DFT results

BaMgAg (I4/mmm), (100) surface, 7.1 Å film; LDA; density of states within about 0.2 eV of the Fermi energy 0.715 states/eV per atom
1T-MoS2, pressure: 4 GPa; rev-vdW-DF2; density of states within about 0.2 eV of the Fermi energy 0.427 states/eV per atom; average electron speed at the Fermi level 4.008 10⁵ m/s
Cu3In (P63/mmc), (0001) surface, 4.3 Å film; HSE06; density of states within about 0.2 eV of the Fermi energy 0.160 states/eV per atom
Co-Pd-Al compound CoPd2Al3 (P4/mmm); r2SCAN; density of states within about 0.2 eV of the Fermi energy 0.343 states/eV per atom; DOS spin polarization near EF 7.30 %; maximum spin magnetic moment on a single atom 0.711 μB
NbVC (niobium vanadium carbide) (C2/m); r2SCAN+D3(BJ)-ATM; density of states within about 0.2 eV of the Fermi energy 0.463 states/eV per atom
MoWGe2Si2 (C2/m), at 2.5 GPa; r2SCAN; density of states within about 0.2 eV of the Fermi energy 0.089 states/eV per atom
Mo-Pd compound MoPd (R-3m); OFR2; density of states within about 0.2 eV of the Fermi energy 1.033 states/eV per atom; average electron speed at the Fermi level 5.414 10⁵ m/s; energy relative to the Pmma phase 125.9 meV per atom
W-Pt compound WPt (Pmma), in the unit cell of VPt; PBEsol (remark: doubtful: the average over energy may be far from the value at the Fermi level itself, and can even change the other way); density of states within about 0.2 eV of the Fermi energy 0.593 states/eV per atom
NiCu (P3m1), at 8 GPa; WC; density of states within about 0.2 eV of the Fermi energy 1.114 states/eV per atom; average electron speed at the Fermi level 2.546 10⁵ m/s; DOS spin polarization near EF -58.07 %; maximum spin magnetic moment on a single atom 0.412 μB
La2Cu2O5 (lanthanum copper oxide) (Pbam), (100) surface, 5.4-Å-thick slab; r2SCAN+SOC; density of states within about 0.2 eV of the Fermi energy 0.481 states/eV per atom
SrCuS2 (strontium copper sulfide) (P4/mmm); TPSS; density of states within about 0.2 eV of the Fermi energy 0.283 states/eV per atom; average electron speed at the Fermi level 6.680 10⁵ m/s
V-Cr compound V4Cr3 (Cm), (010) surface, 4.3-Å-thick slab; BLYP; density of states within about 0.2 eV of the Fermi energy 1.261 states/eV per atom
PtAlSi (platinum aluminum silicide) (F-43m); TPSS; density of states within about 0.2 eV of the Fermi energy 0.329 states/eV per atom; average electron speed at the Fermi level 9.317 10⁵ m/s
TiVSi (titanium vanadium silicide) (P4/nmm), uniaxial [100] strain of -2%; WC; density of states within about 0.2 eV of the Fermi energy 0.539 states/eV per atom
Hf-Ru-Rh compound Hf2RuRh (Fm-3m), in the unit cell of Ti2RuRh; r2SCAN; density of states within about 0.2 eV of the Fermi energy 0.591 states/eV per atom; average electron speed at the Fermi level 4.992 10⁵ m/s; direction-averaged Drude plasma frequency 6.061 eV; product of resistivity and electron mean free path, averaged over directions 8.178 10⁻¹⁶ Ω m²
Pt-In compound Pt2In (I4/mmm), pressure: 15 GPa; PBEsol; density of states within about 0.2 eV of the Fermi energy 0.387 states/eV per atom; average electron speed at the Fermi level 7.771 10⁵ m/s; enthalpy difference with respect to the P63/mmc structure 46.26 meV per atom
Zr2Fe2Cu (C2/c); PBEsol; density of states within about 0.2 eV of the Fermi energy 1.080 states/eV per atom
VTe2 (vanadium telluride) (P-3m1); r2SCAN; density of states within about 0.2 eV of the Fermi energy 0.724 states/eV per atom; average electron speed at the Fermi level 2.461 10⁵ m/s; DOS spin polarization near EF 73.45 %; maximum spin magnetic moment on a single atom 1.595 μB
Mn2B (manganese boride) (I4/mcm), under biaxial strain of +2% in the (100) plane; LDA; density of states within about 0.2 eV of the Fermi energy 0.891 states/eV per atom; strain energy 13.21 meV per atom; average in-plane normal stress (+ tensile, − compressive) 11.78 GPa
C15 ZrCo2 (Fd-3m), -0.8% uniaxial strain along [001]; HISS; density of states within about 0.2 eV of the Fermi energy 0.635 states/eV per atom
Ti-W-Al compound TiWAl (Fmm2); PBEsol; density of states within about 0.2 eV of the Fermi energy 0.830 states/eV per atom; Hill-averaged shear modulus GH 72.92 GPa; isotropic Young's modulus in the Voigt–Reuss–Hill (VRH) scheme 191.0 GPa; Voigt-Reuss-Hill Poisson ratio ν_VRH 0.310; longitudinal sound speed in the polycrystalline material 5.378 km/s; polycrystalline shear wave velocity 2.823 km/s
Hf2TiC2 (hafnium titanium carbide) (R-3m); r2SCAN-L; density of states within about 0.2 eV of the Fermi energy 0.479 states/eV per atom
AgGeSeS2 (C2/m), +3% equibiaxial strain in (001), other strain components zero; r2SCAN+D3(BJ); density of states within about 0.2 eV of the Fermi energy 0.639 states/eV per atom; strain energy 9.457 meV per atom; average in-plane normal stress (+ tensile, − compressive) 2.020 GPa
TaGe2 (P6222), at 10 GPa; rVV10; density of states within about 0.2 eV of the Fermi energy 0.363 states/eV per atom
BaGa2Ge2 (barium gallium germanide) (I4/mmm), in the unit cell of BaSn2Ge2; HISS+SOC; density of states within about 0.2 eV of the Fermi energy 0.571 states/eV per atom
Y-Co-Ga compound Y2CoGa3 (Cm), in the unit cell of Y2CoSn3; PBEsol; density of states within about 0.2 eV of the Fermi energy 0.847 states/eV per atom; direction-averaged Drude plasma frequency 3.021 eV; product of resistivity and electron mean free path, averaged over directions 17.06 10⁻¹⁶ Ω m²
Ga3AlBi3As (gallium aluminum bismuth arsenide) (Pm), in the unit cell of Ga3AlSb3As; TM; density of states within about 0.2 eV of the Fermi energy 0.059 states/eV per atom
ZrNiGe (zirconium nickel germanide) (P63mc), (11-20) surface, 8.1-Å-thick slab; TASK; density of states within about 0.2 eV of the Fermi energy 0.383 states/eV per atom
HfTa2C (hafnium tantalum carbide) (Cmmm); SG4; density of states within about 0.2 eV of the Fermi energy 0.477 states/eV per atom; average electron speed at the Fermi level 4.245 10⁵ m/s
TaNb2MoAs4 (Pmm2); SCAN (remark: doubtful: the average over energy may be far from the value at the Fermi level itself, and can even change the other way); density of states within about 0.2 eV of the Fermi energy 0.350 states/eV per atom
Ba-Pt-Zn compound BaPt2Zn2 (I4/mmm), (100) surface, 6.5-Å-thick slab; HSE06 (remark: doubtful); density of states within about 0.2 eV of the Fermi energy 0.241 states/eV per atom
Ti-Pd-Au compound TiPdAu6 (C2/m), uniaxial [100] strain of +2%; PBEsol; density of states within about 0.2 eV of the Fermi energy 0.619 states/eV per atom; strain energy 1.753 meV per atom; uniaxial tensile stress (negative in compression) 1.626 GPa